First-principles data

Q: What does r2SCAN meta-GGA give for BiPt3SbSe2 in C2/m?
A: The N(EF) is 0.28 per eV per atom.

Q: What does r2SCAN meta-GGA give for CaYRu2Si4 in Pm?
A: The N(EF) is 0.33 per eV per atom.

Q: What does r2SCAN meta-GGA give for FeNiPd6 in P4/mmm?
A: The N(EF) is 0.87 per eV per atom.

Q: What does r2SCAN meta-GGA give for CoNiSc2 in P4/mmm?
A: The N(EF) is 0.43 per eV per atom.

Q: What does r2SCAN meta-GGA give for CuGe2Pd3 in Ibam?
A: The N(EF) is 0.49 per eV per atom.

Task: estimate the r2SCAN meta-GGA result for BaLi2Mg2Si2 in R-3m.
Answer: N(EF) 0.058 per eV per atom

Q: What does r2SCAN meta-GGA give for FePSc in P21/m?
A: The N(EF) is 0.31 per eV per atom.

Q: What does r2SCAN meta-GGA give for Al3Fe4Nb in P4/mmm?
A: The N(EF) is 0.63 per eV per atom.

Task: estimate the r2SCAN meta-GGA result for La6NiZn5 in Immm.
Answer: N(EF) 0.69 per eV per atom

Q: What does r2SCAN meta-GGA give for VW4Mo in P-3m1?
A: The N(EF) is 0.37 per eV per atom.

Q: What does r2SCAN meta-GGA give for Ta7Cu10Ga34 in Cmmm?
A: The N(EF) is 0.22 per eV per atom.

Q: What does r2SCAN meta-GGA give for Tl5Y3 in Cmcm?
A: The N(EF) is 0.49 per eV per atom.